[DFT (r2SCAN)] SrGaH5 in Pnma, No. 62: E above hull = 24 meV/atom, crystal binding energy relative to isolated atoms = 2.63 eV/atom, crystal density = 3.06 g/cm^3
[DFT (r2SCAN)] Ba2Sr6RhPd in Fm-3m, No. 225: E above hull = 42 meV/atom, crystal binding energy relative to isolated atoms = 2.64 eV/atom, crystal density = 3.68 g/cm^3
[r2SCAN+rVV10] Na2Zn2(C2O4)3·2H2O in P21/c, No. 14: E above hull = 71 meV/atom, crystal binding energy relative to isolated atoms = 5.01 eV/atom, crystal density = 2.61 g/cm^3
[DFT (r2SCAN)] NaOsO4 in I41/a, No. 88: E above hull = 0.0 meV/atom, crystal binding energy relative to isolated atoms = 4.78 eV/atom, crystal density = 5.64 g/cm^3, DFT+SOC formation energy = -1.349 eV/atom